First-principles data

Task: estimate the r2SCAN result for Zr₂PtAu₃ in #99.
Answer: avg. Bader vol. (Zr) 12.8 Å^3, avg. Bader vol. (Pt) 21.3 Å^3 and avg. Bader vol. (Au) 21.1 Å^3